| formula | space group | functional | result |
|---|---|---|---|
| Ag₅PTe₂S₄ | Amm2 | DFT (r2SCAN) | C_abs/V of a small sphere in water (400–700 nm) 10 μm²/μm³; C_abs/V of a small sphere in water (700–1350 nm) 3.6 μm²/μm³ |
| FrRbAu₂ | Amm2 | DFT (r2SCAN) | E_above_hull 10 meV per atom; mass per unit volume 7.49 g/cm^3; ΔEf with SOC -0.279 eV per atom |
| Cs₂NbF₆ | P-3m1 | DFT (r2SCAN) | mean net atomic charge of Cs from Bader analysis 0.94 e; mean net atomic charge of Nb from Bader analysis 2.70 e; mean net atomic charge of F from Bader analysis -0.76 e |
| Ge₂SSeTe₂ | C2 | DFT (PBEsol) | lowest q = 0 optical phonon frequency ν_opt (minus sign if imaginary) 45.17 cm-1; Tr(κL)/3 at 300 K 1.056 W/mK; average lattice thermal conductivity of the isotopically pure crystal at 300 K 1.067 W/mK |